Calculated properties

Nb3B4 (No. 71), +4.5% shear strain between [010] and [001] / DFT-HSE06 / lowest zone-centre optic mode frequency (negative when imaginary): 202.1 cm⁻¹
V3C2N (Immm), +0.5% biaxial strain in the (001) plane / DFT-r2SCAN / lowest zone-centre optic mode frequency (negative when imaginary): -77.17 cm⁻¹
Ca2CdO3 (No. 164) / DFT-r2SCAN / lowest zone-centre optic mode frequency (negative when imaginary): 110.1 cm⁻¹ / average ε_∞: 3.991 / orientationally averaged refractive index in the long-wavelength limit: 1.998 / birefringence (n_e − n_o): -0.033
Cs2SeI4 (I4/mmm), +1.2% biaxial strain in the (001) plane / DFT-HSE06 / lowest zone-centre optic mode frequency (negative when imaginary): 18.72 cm⁻¹
Hg4SSe3 (No. 160) / DFT-r2SCAN / lowest zone-centre optic mode frequency (negative when imaginary): 17.04 cm⁻¹
Ga4Al3Sb4As3 (No. 160) / MACE-MPA-0 (machine-learned potential) / lowest zone-centre optic mode frequency (negative when imaginary): 26.91 cm⁻¹
A15 Ti3Ir, +3.6% biaxial strain in the (001) plane / HSE12s / lowest zone-centre optic mode frequency (negative when imaginary): 98.73 cm⁻¹
anti-NiAs-type NbN, +0.75% uniaxial strain along [1-100] / HISS / lowest zone-centre optic mode frequency (negative when imaginary): 182.4 cm⁻¹
NaAg2AlCl6 (No. 146) / DFT-HSE06 / lowest zone-centre optic mode frequency (negative when imaginary): 15.20 cm⁻¹
Rb2NaInI4 (No. 10) / DFT-r2SCAN / lowest zone-centre optic mode frequency (negative when imaginary): 23.85 cm⁻¹ / average ε_∞: 3.401 / orientationally averaged refractive index in the long-wavelength limit: 1.844
Zr4AgGa (No. 97) / DFT-HSE06 / lowest zone-centre optic mode frequency (negative when imaginary): 105.5 cm⁻¹
In4GaAsSb4 (No. 44) / PET-OMat-S (machine-learned potential) / lowest zone-centre optic mode frequency (negative when imaginary): 32.59 cm⁻¹
Al3PTe2 (No. 139) / DFT-HSE06 (remark: doubtful: it relaxed to a cell whose proportions differ from the given one's by over 8%) / lowest zone-centre optic mode frequency (negative when imaginary): 35.86 cm⁻¹
SrRu2O6 (P-31m), +1.6% biaxial strain in the (10-10) plane / DFT-r2SCAN / lowest zone-centre optic mode frequency (negative when imaginary): 104.0 cm⁻¹
RbKAuP (No. 40) / MACE-MPA-0 (machine-learned potential) (remark: doubtful: it relaxed to a cell whose proportions differ from the given one's by over 8%) / lowest zone-centre optic mode frequency (negative when imaginary): 19.95 cm⁻¹
La2Co4ZnGe3 (No. 115) / MACE-MPA-0 (machine-learned potential) / lowest zone-centre optic mode frequency (negative when imaginary): 72.51 cm⁻¹
MgIrCuGa (No. 216) / HSE12s / lowest zone-centre optic mode frequency (negative when imaginary): 109.5 cm⁻¹
PdF4 (No. 43) / DFT-r2SCAN / lowest zone-centre optic mode frequency (negative when imaginary): 64.14 cm⁻¹ / average ε_∞: 4.038 / orientationally averaged refractive index in the long-wavelength limit: 2.009
Ti2Pt2GeSi (R3m), -3% biaxial strain in the (0001) plane / DFT-PBEsol / lowest zone-centre optic mode frequency (negative when imaginary): 63.83 cm⁻¹
GeTaSi2C3Sn (No. 8) / DFT-PBEsol / lowest zone-centre optic mode frequency (negative when imaginary): 108.2 cm⁻¹
AuSn2In (No. 119), on the lattice of AuAg2In / DFT-r2SCAN / lowest zone-centre optic mode frequency (negative when imaginary): 80.66 cm⁻¹
CdSnZnO3 (No. 11) / DFT-PBEsol / lowest zone-centre optic mode frequency (negative when imaginary): 53.00 cm⁻¹
Al4NAs3 (Amm2) / DFT-HSE06 / lowest zone-centre optic mode frequency (negative when imaginary): 64.24 cm⁻¹
ScZr2MgN (No. 123) / DFT-r2SCAN / lowest zone-centre optic mode frequency (negative when imaginary): 186.2 cm⁻¹